DFT results

orthorhombic SrLaNb₂O₃N₃ (Pmc2₁) by r2SCAN with the gap of HSE06, with independent particles => highest principal refractive index at 633 nm 2.75